Calculated properties

compound; space group; case; theory; net moment [μB/atom]
ordered IrCo₂Al₀.₅Ga₂.₅; I4/mmm; -; WC; 0.08
BaVSe₄; R-3c; -; r²SCAN; 0.00
CsUCuSe₃; Cmcm; biaxially strained by +1.5% in the (100) plane; r²SCAN; 0.33
V₅CAs₃; P6₃/mcm; -; r²SCAN; 0.00
CoNiInSb; P2₁; (100)-oriented surface, 4.9 Å thick layer; GGA-PBEsol; 0.34
NpGeI₆; C2/m; -; r²SCAN+rVV10; 0.00
Y₆MgFe₂; Immm; -; r²SCAN; 0.23
CuNiP₂O₇; P-1; -; r²SCAN+U; 0.00
Ba₈Pd₄Sc₃O₁₈; Pm-3m; -; r²SCAN; 0.03
CoCu₄; -; thin (0001)-oriented layer, ~10 Å thick ({111} of the parent cubic lattice); LDA (VWN); 0.28
TiCo4Ir; F-43m; -; r²SCAN; 1.16
Ce₄Si₂O₇S₃; I4₁/amd; -; r²SCAN; 0.00
SrZnTe₂; I4/mcm; -; r²SCAN; 0.00
V₂SnO₆; P-31m; opposite spins on successive (0001) layers; PBEsol+SOC; 0.00
Rb₂AgEuF₆; P-1; -; r²SCAN; 0.60
Co₅ZnGe₃; P6₃/mcm; -; r²SCAN; 0.50